{"compound": "CuCr2WO8", "space_group": "Cmmm", "method": "r2SCAN+U", "PDOS(E_F) of copper 3d orbitals per eV per atom of Cu": 0.11, "PDOS(E_F) of chromium 3d orbitals per eV per atom of Cr": 0.38, "PDOS(E_F) of tungsten 5d orbitals per eV per atom of W": 0.031, "PDOS(E_F) of oxygen 2p orbitals per eV per atom of O": 0.12}
{"compound": "BaV8O21", "space_group": "P-1", "system": "Mo_{V} defect, Wyckoff position 2i (0.46, 0.18, 0.08)", "method": "DD-RSH-CAM", "remark": "further charges may be stable", "E(+/0) - E_VBM [eV]": 2.41, "E_CBM - E(+/0) [eV]": 1.27}
{"compound": "TiMnIrPt", "space_group": "Pmmm", "method": "MACE-MPA-0 (machine-learned potential)", "volume per atom [Å³/atom]": 14.7}
{"compound": "IrNi6Cu", "space_group": "P4/mmm", "system": "Zn_{Ir} defect, site fraction 1/4", "method": "PBEsol+DMFT", "maximum dynamically screened moment of a d shell in the paramagnetic state [Bohr magnetons]": 0.315, "maximum instantaneous local moment of a d shell [Bohr magnetons]": 1.042}
{"compound": "Ca3Ni2", "space_group": "R-3", "method": "r²SCAN", "average volume of calcium atoms by Bader partitioning [Å3]": 17.3, "average volume of nickel atoms by Bader partitioning [Å3]": 35.0}
{"compound": "HgCdTe2 (100) [P-4m2] [zincblende (110)]/hafnium silicate (101) [I41/amd] heterointerface", "method": "r2SCAN+rVV10 with HSE06 band edges", "valence band offset E_v(HgCdTe2) − E_v(HfSiO4) [eV]": 2.55, "conduction band offset E_c(HgCdTe2) − E_c(HfSiO4) [eV]": -4.31}
{"compound": "Y3ScAl8", "space_group": "P3m1", "method": "r²SCAN", "DOS(E_F) [per eV per atom]": 0.57}
{"compound": "Sc3GeTe2", "space_group": "Fddd", "method": "r²SCAN", "average volume of scandium atoms by Bader partitioning [Å3]": 12.2, "average volume of germanium atoms by Bader partitioning [Å3]": 32.8, "average volume of tellurium atoms by Bader partitioning [Å3]": 37.6}
{"compound": "MgMnRh2", "space_group": "P4/mmm", "method": "r²SCAN", "asymmetry parameter of the electric field gradient at Rh": 0.98}
{"compound": "CoPt2", "space_group": "I4/mmm", "method": "PBEsol", "resistivity ρ_a at T = 300 K [μΩ·cm]": 3.8, "c-axis resistivity at 300 K [μΩ·cm]": 5.0}
{"compound": "ordered Hf0.75Zr0.25O2", "space_group": "Amm2", "system": "+2% biaxial strain parallel to (001)", "method": "HISS", "calculated lowest direct band-gap energy E_dir [eV]": 6.720}
{"compound": "Rh2Si", "space_group": "Pnma", "system": "Sn_{Si} defect, site fraction 1/8", "method": "PBEsol", "substitutional energy [eV]": 1.77}
{"compound": "ZnVO3F", "space_group": "P21/m", "method": "r2SCAN with spin–orbit coupling", "valence-band spin splitting Δ_v [meV]": 0.00, "valence-band spin-splitting strength α_v [eV Å]": 0.00, "CB spin splitting [meV]": 0.00, "coefficient α of the linear-in-k spin splitting in the conduction band [eV Å]": 0.00}
{"compound": "Ti2MnNiIr2Ga2", "space_group": "P-4m2", "method": "r²SCAN", "net magnetic moment μ [Bohr magnetons per atom]": 0.32}
{"compound": "InGa6P7", "space_group": "R3m", "system": "2 GPa", "method": "r²SCAN", "static dielectric constant κ": 11.4}
{"compound": "ε-tantalum nitride", "space_group": "P-62m", "method": "HSE06 with spin–orbit coupling", "S_a (undoped, 300 K) [μV/K]": 0, "S_a (undoped, 600 K) [μV/K]": 0, "S_a (undoped, 900 K) [μV/K]": 0, "c-axis Seebeck coefficient α_c (undoped, T = 300 K) [μV/K]": -2, "c-axis Seebeck coefficient α_c (undoped, T = 600 K) [μV/K]": -4, "c-axis Seebeck coefficient α_c (undoped, T = 900 K) [μV/K]": -6}
{"compound": "Tl2AgBr3Cl", "space_group": "Amm2", "method": "r2SCAN+rVV10", "absolute value of the nuclear quadrupole coupling constant of chlorine [MHz]": 22.8, "highest NQR transition frequency for Cl [MHz]": 11.4}
{"compound": "KCmTe2", "space_group": "R-3m", "method": "r2SCAN+rVV10", "conduction-band effective mass parallel to the ab plane [m₀]": 0.49, "c-axis electron effective mass [m₀]": 0.96}
{"compound": "ordered AuTe0.5Se0.5", "space_group": "Cm", "method": "r2SCAN+rVV10", "calculated electronic band gap E_g with SOC included [eV]": 0.00}
{"compound": "SbSeH", "space_group": "P-1", "method": "rVV10", "volume per atom [Å³/atom]": 23.2}
{"compound": "MgCdTe2", "space_group": "P-4m2", "system": "+1.5% biaxial strain in the (001) plane", "method": "r²SCAN", "strain energy per atom [meV/atom]": 1.710, "half-trace of the in-plane stress tensor (compression negative) [GPa]": 0.562}
{"compound": "K2Li2ZrSe4", "space_group": "C2/m", "method": "r2SCAN with spin–orbit coupling", "valence-band spin splitting Δ_v [meV]": 0.00, "valence-band spin-splitting strength α_v [eV Å]": 0.00, "CB spin splitting [meV]": 0.00, "coefficient α of the linear-in-k spin splitting in the conduction band [eV Å]": 0.00}
{"compound": "Fm-3m Na2O(111) on F-43m AlP(111)A", "method": "r2SCAN+rVV10 with HSE06 band edges", "valence band offset E_v(Na2O) − E_v(AlP) [eV]": -2.84, "conduction band offset E_c(Na2O) − E_c(AlP) [eV]": -1.51}
{"compound": "LiRuF6", "space_group": "R-3", "method": "r²SCAN", "asymptotic Curie temperature [K]": -18}